First-principles data

## Ir2 Ni3 in I4/mmm
PBEsol+DMFT results
Sommerfeld parameter γ: 21.620 mJ/(mol K²)